Computed values

vdW-DF-cx predicts that anatase-type SnO2 in I41/amd has a volume of the unit cell of 171.0 Å³ and a number of formula units Z of 4.

r2SCAN gives Au7Ga2 in P-62m a unit cell volume (27 atoms) of 463.3 Å³.

r2SCAN gives Ca3Mg4Y2 in P-3m1, No. 164 a cell volume of 276.3 Å³, a number of formula units Z of 1 and a volume per atom of 30.70 Å³.

PBE gives MgMnSSe in Pmm2, No. 25 (remark: not the ground state) a cell volume (Z = 1) of 97.32 Å³.

r2SCAN-L predicts that B3AlN3As in Pm, No. 6 has a volume of the unit cell of 80.47 Å³ and a number of atoms in the cell of 8.

LDA predicts that alpha-cristobalite germanium(IV) oxide has a unit cell volume of 164.6 Å³ and a number of atoms in the cell of 12.

LDA predicts that Al2PAs in Pmc21 has a unit-cell volume of 169.5 Å³ and a number of formula units Z of 2.

SevenNet-l3i5 (machine-learned potential) predicts that Al2Si2O7 in C2/m, No. 12 has a unit cell volume of 220.9 Å³, a number of formula units Z of 2 and a volume per atom of 10.04 Å³.